According to DFT-r2SCAN, Mn2 N1 Ru6 (P-3m1) has a lead of parallel spins over the best other order of -171 meV per magnetic atom.

According to DFT-r2SCAN, Sr3Fe2B4C4AsP (Aea2) has a lead of parallel spins over the best other order of -278 meV per magnetic atom.